Computed values

- AlNiPt6 (111) [Fm-3m]: r2SCAN (remark: on the Pt3Al side of (111), O next to Al, H to Pt) H2O dissociation barrier relative to the adsorbed molecule at the r2SCAN level 0.44 eV, DFT-r2SCAN transition-state energy for bond cleavage in H2O -0.07 eV, dissociative chemisorption energy of H2O with fragments on neighbouring sites at the r²SCAN level -0.49 eV